DFT results

- Zn3BeS4 in I-42m, temperature: 300, mass of: Be, mass: 65.4: Boltzmann equation in r²SCAN, with Be's mass set to 65.4 relative coherence contribution to the lattice thermal conductivity at 300 K (BTE, r2SCAN, one element's mass changed) 0.66 %, four-phonon scattering fraction for heat-carrying modes at 300 K from the Boltzmann transport equation with r2SCAN and an altered atomic mass for one element 11.6 %, phonon mean free path at 50% cumulative lattice thermal conductivity at 300 K (BTE, r2SCAN, one element's mass changed) 280.1 nm, κ_ph,a (300 K, r2SCAN BTE, modified mass for one atomic species) 27.17 W/m·K, κ_L along b at 300 K (r2SCAN, phonon BTE, modified mass for one element) 27.17 W/m·K, c-axis lattice thermal conductivity at 300 K from the Boltzmann transport equation in r2SCAN with the atomic mass of one element altered 28.08 W/m·K
- CuIn5Se4S4 in P-42m, temperature: 300, mass of: S, mass: 79.0: Boltzmann equation in r²SCAN, with S's mass set to 79 relative coherence contribution to the lattice thermal conductivity at 300 K (BTE, r2SCAN, one element's mass changed) 3.73 %, four-phonon scattering fraction for heat-carrying modes at 300 K from the Boltzmann transport equation with r2SCAN and an altered atomic mass for one element 17.4 %, phonon mean free path at 50% cumulative lattice thermal conductivity at 300 K (BTE, r2SCAN, one element's mass changed) 63.4 nm, κ_ph,a (300 K, r2SCAN BTE, modified mass for one atomic species) 3.60 W/m·K, κ_L along b at 300 K (r2SCAN, phonon BTE, modified mass for one element) 3.60 W/m·K, c-axis lattice thermal conductivity at 300 K from the Boltzmann transport equation in r2SCAN with the atomic mass of one element altered 2.96 W/m·K
- CuZn2GaTe4 in I-42m, temperature: 300, mass of: Zn, mass: 112.4: Boltzmann equation in r²SCAN+rVV10, with Zn's mass set to 112.4 relative coherence contribution to the lattice thermal conductivity at 300 K (BTE, r2SCAN, one element's mass changed) 1.14 %, four-phonon scattering fraction for heat-carrying modes at 300 K from the Boltzmann transport equation with r2SCAN and an altered atomic mass for one element 14.7 %, phonon mean free path at 50% cumulative lattice thermal conductivity at 300 K (BTE, r2SCAN, one element's mass changed) 187.0 nm, κ_ph,a (300 K, r2SCAN BTE, modified mass for one atomic species) 10.03 W/m·K, κ_L along b at 300 K (r2SCAN, phonon BTE, modified mass for one element) 10.03 W/m·K, c-axis lattice thermal conductivity at 300 K from the Boltzmann transport equation in r2SCAN with the atomic mass of one element altered 9.39 W/m·K
- Sr2ScSbO6 in P21/c, temperature: 300, mass of: Sr, mass: 40.1: Boltzmann equation in r²SCAN, with Sr's mass set to 40.1 relative coherence contribution to the lattice thermal conductivity at 300 K (BTE, r2SCAN, one element's mass changed) 14.86 %, four-phonon scattering fraction for heat-carrying modes at 300 K from the Boltzmann transport equation with r2SCAN and an altered atomic mass for one element 15.0 %, phonon mean free path at 50% cumulative lattice thermal conductivity at 300 K (BTE, r2SCAN, one element's mass changed) 15.7 nm, κ_ph,a (300 K, r2SCAN BTE, modified mass for one atomic species) 4.25 W/m·K, κ_L along b at 300 K (r2SCAN, phonon BTE, modified mass for one element) 4.54 W/m·K, c-axis lattice thermal conductivity at 300 K from the Boltzmann transport equation in r2SCAN with the atomic mass of one element altered 4.01 W/m·K